DFT results

| crystal | space group | case | method | remark | result |
|---|---|---|---|---|---|
| HgAsP | R3m | - | r2SCAN+rVV10 | - | mean phonon frequency ⟨ω⟩ for Hg atoms 28 cm^-1; mean phonon frequency ⟨ω⟩ for As atoms 163 cm^-1; mean phonon frequency ⟨ω⟩ for P atoms 281 cm^-1 |
| I-42d CuAlS2(101) on I4mm BaSrTi2O6(100) [perovskite (110)] | - | - | r2SCAN+rVV10 with HSE06 band edges | - | valence band discontinuity ΔE$_{v}$ (positive if higher in the film) 2.38 eV; conduction band discontinuity ΔE$_{c}$ (positive if higher in the film) 2.21 eV |
| PrRhSn | P-62m | - | DFT (r2SCAN) | - | mean phonon frequency ⟨ω⟩ for Pr atoms 101 cm^-1; mean phonon frequency ⟨ω⟩ for Rh atoms 111 cm^-1; mean phonon frequency ⟨ω⟩ for Sn atoms 123 cm^-1 |
| Mg$_{3}$LuAl$_{2}$N$_{3}$O$_{3}$ | C2/m, no. 12 | - | DFT-PBEsol | - | Debye temperature from elastic constants 769.2 K |
| YCu$_{9}$Si$_{2}$ | I4$_{1}$/amd, no. 141 | - | DFT (r2SCAN) | - | electric field gradient V$_{zz}$ at Y 1.11 ×10²¹ V/m²; asymmetry parameter of the electric field gradient at Y 0.00; electric field gradient V$_{zz}$ at Si 2.76 ×10²¹ V/m²; asymmetry parameter of the electric field gradient at Si 0.01 |
| BiSbO$_{4}$ (bismuth antimonate) | I4$_{1}$/amd, no. 141 | same cell size and shape as BiVO$_{4}$ | DFT (r2SCAN) | - | Debye temperature from elastic constants 272.4 K |
| YAu8Al2 | C2/m | - | DFT (r2SCAN) | - | interband ε$_{2}$ at 3 eV 9.7; interband ε$_{2}$ at 5 eV 5.7 |
| La$_{6}$BiAs$_{2}$S$_{3}$ | C2/m, no. 12 | - | r2SCAN+rVV10 | - | average Bader volume of La 23.3 Å3; average Bader volume of Bi 41.4 Å3; average Bader volume of As 35.0 Å3; average Bader volume of S 30.0 Å3 |
| Pd$_{2}$TiIn | Fm$\bar{3}$m, no. 225 | (111) surface plane, half a layer of Pd termination above In | DFT (r2SCAN) | - | work function 4.02 eV |
| FeCoAs$_{4}$ | P2/m, no. 10 | - | DFT (r2SCAN) | - | ħω_p 2.21 eV; rms Fermi velocity ⟨v_F²⟩^(1/2) 4.92 ×10⁵ m/s; ρ$_{0}$ × λ 51.0 ×10⁻¹⁶ Ω m²; ħω_p,min 1.17 eV; max. plasma freq. 3.35 eV; ρλ product along the best axis 22.7 ×10⁻¹⁶ Ω m² |
| BeCd$_{3}$Se$_{2}$Te$_{2}$ | Cmm2, no. 35 | - | DFT (LDA) | - | conduction-band effective mass 0.10 mₑ |
| ordered Ga$_{0.2}$Al$_{0.8}$P | Imm2, no. 44 | native aluminum interstitial | r2SCAN with HSE06 band edges | further charges may be stable | full width at half maximum of the emission band at 300 K for hole capture at charge +2 0.25 eV |
| non-crystalline Se-Te-As (39 at.% Te and 13 at.% As, balance Se) | - | - | r2SCAN+rVV10 | a learned potential made the glass | mean Z*_As 1.71 e; mean Z*_Se -1.09 e; mean Z*_Te 0.76 e |
| Pb$_{4}$Os$_{6}$O$_{19}$ | I23, no. 197 | - | DFT (r2SCAN) | - | logarithmic derivative of the magnetic moment with respect to volume 2.18; bulk modulus 134 GPa |
| Zn$_{7}$Ga$_{3}$ | P$\bar{1}$, no. 2 | - | DFT (r2SCAN) | - | interband ε$_{2}$ at 3 eV 15; interband ε$_{2}$ at 5 eV 2.2 |
| film of MoSe$_{2}$(0001) (P6$_{3}$/mmc) on RbYS$_{2}$(10$\bar{1}$4) (R$\bar{3}$m) | - | - | r2SCAN+rVV10 | - | separation work 0.327 J/m²; minimum atom–atom distance between film and substrate 3.49 angstrom; interfacial dipole energy 0.447 eV |
| AgAuS$_{2}$ | C2/m, no. 12 | - | r2SCAN+rVV10 | - | Ag a-axis RMS displacement at 298 K 0.144 angstrom; square root of the b-axis mean-square displacement of Ag at 298 K 0.204 angstrom; rms thermal displacement of Ag atoms parallel to c at 298 K 0.137 angstrom; Au a-axis RMS displacement at 298 K 0.127 angstrom; square root of the b-axis mean-square displacement of Au at 298 K 0.090 angstrom; rms thermal displacement of Au atoms parallel to c at 298 K 0.108 angstrom |
| Sn$_{2}$Te$_{5}$ | C2/m, no. 12 | (010) surface plane, film thickness 10.7 Å | hybrid DFT (HSE06) | - | surface IP 4.79 eV |
| LiTiNiAl | F$\bar{4}$3m, no. 216 | - | DFT (r2SCAN) | - | non-SOC r2SCAN band gap 0.89 eV |
| kesterite-type Ag2ZnGeS4 | - | Zn antisite on the Ag site, site 2a at 0 0 0, in the growth that favours it most | r2SCAN with HSE06 band edges | further charges may be stable | defect formation energy at mid-gap 0.39 eV |
| RbPbSbCl$_{6}$ | P312, no. 149 | - | DFT-PBEsol | - | calculated bandgap energy 2.94 eV |
| Mg4Rh5Ge | P4/mmm | - | DFT (r2SCAN) | - | volume per atom 14.5 Å^3/atom |
| Hf$_{2}$Zr$_{2}$NbS$_{10}$ | P3m1, no. 156 | P = 1.5 GPa | r2SCAN+D3(BJ) | - | volumetric strain -3.771 % |
| Ca$_{2}$(O$_{2}$)Cl$_{3}$ | C2/m, no. 12 | - | DFT (r2SCAN) | - | n(O 2p) per atom summed over filled states 4.2; occupied O 2p band centre relative to the VBM -3.84 eV; n(Cl 3p) per atom summed over filled states 5.8; occupied Cl 3p band centre relative to the VBM -2.05 eV |